PtLa2BaO5 (space group P4/mbm, #127), self-localized electron by DFT (r2SCAN) → self-trapping energy EST 0.69 eV, level position below the CBM 1.92 eV, structural distortion energy ΔE_dist 1.23 eV, hopping barrier 0.44 eV